DFT results

Task: estimate the r²SCAN+rVV10 result for C<sub>9</sub>H<sub>10</sub>N<sub>4</sub>O<sub>4</sub> [P-1].
Answer: shear modulus 6.6 GPa, Young's modulus 17.1 GPa, Poisson ratio 0.30, density 1.59 g/cm³, hydrostatic bulk modulus 12.8 GPa and universal anisotropy index 3.7

Task: estimate the r²SCAN+U result for the titanium tantalum oxide Ti<sub>2</sub>TaO<sub>6</sub> [P4<sub>2</sub>nm].
Answer: shear modulus 107 GPa, Young's modulus 277 GPa, Poisson ratio 0.30, density 6.21 g/cm³, hydrostatic bulk modulus 228 GPa and universal anisotropy index 1.2

Q: What does r2SCAN give for Y<sub>5</sub>ScMg<sub>4</sub> intermetallic [P4/mmm]?
A: The shear modulus is 25.0 GPa, the Young's modulus is 63.1 GPa, the Poisson ratio is 0.26, the density is 3.47 g/cm³, the hydrostatic bulk modulus is 44.2 GPa and the universal anisotropy index is 3.2.

Q: What does r2SCAN give for SrZr(AsO<sub>4</sub>)<sub>2</sub> [P-3m1]?
A: The shear modulus is 38.1 GPa, the Young's modulus is 97.6 GPa, the Poisson ratio is 0.28, the density is 4.15 g/cm³, the hydrostatic bulk modulus is 70.4 GPa and the universal anisotropy index is 1.2.

Q: What does r2SCAN give for Sc<sub>2</sub>NiIn intermetallic [P4/mmm]?
A: The shear modulus is 43.4 GPa, the Young's modulus is 112 GPa, the Poisson ratio is 0.29, the density is 5.76 g/cm³, the hydrostatic bulk modulus is 89.4 GPa and the universal anisotropy index is 0.48.

Task: estimate the r2SCAN result for the cerium palladium sulfide Ce<sub>2</sub>PdS<sub>4</sub> [Fdd2].
Answer: shear modulus 35.2 GPa, Young's modulus 90.5 GPa, Poisson ratio 0.28, density 5.58 g/cm³, hydrostatic bulk modulus 69.7 GPa and universal anisotropy index 0.19

Task: estimate the PBEsol result for LiMgSc<sub>5</sub>V<sub>2</sub>N<sub>8</sub> [P3m1].
Answer: shear modulus 148 GPa and Young's modulus 356 GPa

Task: estimate the r2SCAN result for the bismuth chromium sulfide BiCrS<sub>2</sub> [R-3m].
Answer: shear modulus 25.1 GPa, Young's modulus 67.9 GPa, Poisson ratio 0.35, density 6.16 g/cm³, hydrostatic bulk modulus 75.6 GPa and universal anisotropy index 6.0